First-principles data

* tetragonal Pb2Th3O8 in I4/mmm: r2SCAN cell volume V 433.4 Å³, number of formula units Z 2